First-principles data

formula	symmetry	method	remark	result
Cu2LaMgP2	P-3m1	DFT-r2SCAN	-	conventional cell volume (6 atoms) 105.2 Å³
Cd2BN2Cl	C2/c	optB88-vdW	-	conventional cell volume 405.1 Å³; number of formula units Z 4
A15 Mo3Ge	Pm-3n	DFT-r2SCAN	-	conventional cell volume (8 atoms) 120.1 Å³
HgPb5Se3Te3	P3m1	DFT (LDA)	-	conventional cell volume 342.5 Å³; number of atoms in the cell 12
InNa	Fd-3m	MACE-MPA-0 (machine-learned potential)	-	conventional cell volume (Z = 8) 413.6 Å³
Al2Ir2Th	P4/nmm	DFT-r2SCAN	-	conventional cell volume 184.6 Å³; number of atoms in the cell 10; volume per atom 18.46 Å³
Al2Mg	Fd-3m	PET-OMAD-S (machine-learned potential)	-	conventional cell volume (24 atoms) 445.4 Å³
Ge3C	R3m	PET-MAD-S 1.6 (machine-learned potential)	-	conventional cell volume (hexagonal axes, Z = 3) 204.4 Å³
Ga2PBr	P-6m2	rev-vdW-DF2	-	conventional cell volume 239.0 Å³; number of formula units Z 2; volume per atom 29.87 Å³
WAgF8	P2_1/m	r2SCAN+U	-	conventional cell volume 297.8 Å³; number of formula units Z 2
PtRu2Zr3	P4/mmm	r2SCAN-L	-	conventional cell volume 107.8 Å³; number of atoms in the cell 6
Al2NiTa	I4/mmm	EAM (force field)	doubtful: it relaxed to a cell whose proportions differ from the given one's by over 8%	conventional cell volume (Z = 2) 127.7 Å³
Sr6C20P3	P-1	DFT-r2SCAN	-	conventional cell volume (29 atoms) 448.3 Å³
AlMgIr2	P4/mmm	DFT-PBEsol	-	conventional cell volume (Z = 1) 55.75 Å³
Cr5V3	Im-3m	MACE-MPA-0 (machine-learned potential)	-	conventional cell volume 197.1 Å³; number of formula units Z 2; volume per atom 12.32 Å³
PbCl2	P-62m	r2SCAN+rVV10	-	conventional cell volume 225.2 Å³; number of atoms in the cell 9; volume per atom 25.02 Å³
Al4P3As	Amm2	GFN1-xTB (tight binding)	-	conventional cell volume 342.7 Å³; number of formula units Z 2
Pd6MnTa	P-6m2	PET-OMat-S (machine-learned potential)	-	conventional cell volume (Z = 1) 121.7 Å³
Ga3OsBa	Pm-3m	DFT-r2SCAN	-	conventional cell volume 114.0 Å³; number of atoms in the cell 5
Pb4C3Ge	P-4m2	PET-OMat-S (machine-learned potential)	-	conventional cell volume (Z = 1) 179.4 Å³; volume per atom 22.42 Å³
ordered Mg0.2Zn0.8S	R3m	DFT-PBE	-	conventional cell volume (hexagonal axes, 30 atoms) 623.0 Å³
CdAlInO4	Imma	MACE-MPA-0 (machine-learned potential)	-	conventional cell volume 351.0 Å³; number of atoms in the cell 28
Mg3B16	Pm	DFT-r2SCAN	-	conventional cell volume 177.5 Å³; number of atoms in the cell 19; volume per atom 9.340 Å³
TiMoPd6	P63/mmc	DFT-r2SCAN	-	conventional cell volume 239.0 Å³; number of formula units Z 2
HgF2	P4_2/mnm	DFT-HSE06	-	conventional cell volume 105.8 Å³; number of formula units Z 2; volume per atom 17.63 Å³
WCs2O4	Pnma	DFT-r2SCAN	-	conventional cell volume 657.2 Å³; number of atoms in the cell 28; volume per atom 23.47 Å³
MgLu3Rh3ZnCu	Pm	PET-OMAD-S (machine-learned potential)	-	conventional cell volume 159.7 Å³; number of atoms in the cell 9
ordered Zn0.75Hg0.25S0.5Se0.5	R3m	Stillinger-Weber (force field)	-	conventional cell volume (hexagonal axes) 544.2 Å³; number of atoms in the cell 24
AlSb	-	DFT-r2SCAN	-	conventional cell volume 236.4 Å³; number of atoms in the cell 8
RhY3O	Pnma	DFT-r2SCAN	-	conventional cell volume (20 atoms) 407.2 Å³; volume per atom 20.36 Å³
Mn2Er2O7 pyrochlore	-	PBE+U	-	conventional cell volume (Z = 8) 990.0 Å³
Ag	-	DFT-r2SCAN	-	conventional cell volume 69.10 Å³; number of atoms in the cell 4